DFT results

At the SCAN level, anatase-type ZrO2 shows a conventional cell volume (Z = 4) of 171.8 Å³. At the r²SCAN level, LaC2 (Immm) shows a conventional cell volume of 295.4 Å³, a number of atoms in the cell of 18 and a volume per atom of 16.41 Å³. According to vdW-DF2, ordered Cs0.5Rb0.5AgS (P4mm) has a conventional cell volume (6 atoms) of 179.7 Å³. According to r2SCAN+rVV10, InAs5O9 (P-3) has a conventional cell volume of 515.7 Å³ and a number of atoms in the cell of 30. At the r2SCAN-L level, InAl5N6 (P31m) shows a conventional cell volume (Z = 1) of 133.6 Å³. At the r2SCAN+U level, Mn3O2F6 (P-1) shows a conventional cell volume (22 atoms) of 249.7 Å³. At the PET-OMAD-S+D3(BJ) (machine-learned potential) level, ordered WS0.75SeTe0.25 (Cm) shows a conventional cell volume of 446.9 Å³, a number of atoms in the cell of 24 and a volume per atom of 18.62 Å³. According to r²SCAN, Cs2YF5 (P4/mmm) has a conventional cell volume of 202.0 Å³ and a number of formula units Z of 1. At the r2SCAN+rVV10 level, RbTlIn2Br8 (I-4) shows a conventional cell volume (Z = 2) of 853.4 Å³. According to WC, Cd4ZnS5 (I-4m2) has a conventional cell volume of 476.0 Å³, a number of formula units Z of 2 and a volume per atom of 23.80 Å³. At the GGA-PBE level, PbHgZn2Te4 (Cm) shows a conventional cell volume (16 atoms) of 544.4 Å³. According to r²SCAN, TiNbMo2 (Fm-3m) has a conventional cell volume (16 atoms) of 258.9 Å³ and a volume per atom of 16.18 Å³. According to PET-OMAD-S (machine-learned potential), Ba4Pd2Au (R-3m) has a conventional cell volume (hexagonal axes) of 682.3 Å³ and a number of formula units Z of 3. According to r²SCAN, V2Ni4Pt3 (P-1) has a conventional cell volume of 113.8 Å³, a number of formula units Z of 1 and a volume per atom of 12.64 Å³. At the r²SCAN level, Ta2AgAl3 (P63/mmc) shows a conventional cell volume of 189.5 Å³, a number of formula units Z of 2 and a volume per atom of 15.79 Å³. According to GGA-PBE, HfNbO4 (P-4m2) has a conventional cell volume of 65.49 Å³, a number of formula units Z of 1 and a volume per atom of 10.91 Å³.